HSE06 hybrid DFT run on wurtzite zinc oxide (P63mc), silver-sulfur pair (Ag_Zn–S_O) finished: total magnetization for charge state q = +3 = 0 μB, total magnetization for charge state q = 0 = 1 μB, total magnetization for charge state q = -1 = 0 μB
HSE06 hybrid DFT run on beta-Ga2O3 (C2/m), In on Ga's site next to Sn on Ga's site finished: total magnetization for charge state q = +1 = 0 μB
HSE06 hybrid DFT run on BN (F-43m), vacancy of B next to a vacancy of N finished: total magnetization for charge state q = +2 = 2 μB, total magnetization for charge state q = +1 = 1 μB, total magnetization for charge state q = 0 = 0 μB, total magnetization for charge state q = -1 = 1 μB, total magnetization for charge state q = -2 = 0 μB
HSE06 hybrid DFT run on cubic cadmium telluride, arsenic-vacancy pair (As_Te–V_Cd) (remark: As_Te–v_Cd(+3) can rearrange into a lower defect; As_Te–v_Cd can rearrange into a lower defect) finished: total magnetization for charge state q = +3 = 0 μB
HSE06 hybrid DFT run on IGZO (InGaZnO4) (P2/m), aluminum-hydrogen pair (Al_Ga–H_i), an ordered alloy finished: total magnetization for charge state q = +1 = 0 μB
HSE06 hybrid DFT run on bixbyite indium(III) oxide, carbon-on-oxygen substitution (C_O) (remark: the host may rearrange around C_O(+4)) finished: total magnetization for charge state q = +4 = 0 μB
HSE06 hybrid DFT run on zincblende gallium arsenide, sulfur-silicon pair (S_As–Si_As) finished: total magnetization for charge state q = 0 = 0 μB
HSE06 hybrid DFT run on C (Fd-3m), As on C's site next to Sn on C's site (remark: As_C–Sn_C(0) may not be converged) finished: total magnetization for charge state q = 0 = 1 μB
HSE06 hybrid DFT run on romarchite (tin monoxide), gallium-vacancy pair (Ga_Sn–V_Sn) finished: total magnetization for charge state q = -1 = 0 μB
HSE06 hybrid DFT run on monoclinic zirconium dioxide (P21/c), magnesium-titanium pair (Mg_Zr–Ti_Zr) finished: total magnetization for charge state q = 0 = 0 μB, total magnetization for charge state q = -2 = 0 μB, total magnetization for charge state q = -3 = 1 μB
HSE06 hybrid DFT run on 4H-silicon carbide (P63mc), fluorine-nitrogen pair (F_C–N_i) (remark: F_C–N_i(+2) can rearrange into a lower defect; F_C–N_i can rearrange into a lower defect) finished: total magnetization for charge state q = +2 = 0 μB
HSE06 hybrid DFT run on magnesium oxide (MgO) (Fm-3m), magnesium divacancy (V_Mg–V_Mg) (remark: v_Mg–v_Mg(-4) may not be converged) finished: total magnetization for charge state q = -4 = 0 μB
HSE06 hybrid DFT run on cubic Y2O3 (Ia-3), Ge on Y's site next to Ge on Y's site (remark: some electrons of Ge_Y–Ge_Y(-4) may be the host's own; the host may rearrange around Ge_Y–Ge_Y(-4)) finished: total magnetization for charge state q = -4 = 0 μB
HSE06 hybrid DFT run on hexagonal La2O3 (P-3m1), Al on La's site next to N on O's site (remark: the host may rearrange around Al_La–N_O(+7); Al_La–N_O(+7) may not be converged) finished: total magnetization for charge state q = +7 = 0 μB
HSE06 hybrid DFT run on cubic indium phosphide (F-43m), phosphorus-sulfur pair (P_In–S_P) finished: total magnetization for charge state q = +1 = 0 μB
HSE06 hybrid DFT run on baddeleyite-type hafnia, barium-lutetium pair (Ba_Hf–Lu_Hf) (remark: the host may rearrange around Ba_Hf–Lu_Hf(0)) finished: total magnetization for charge state q = 0 = 1 μB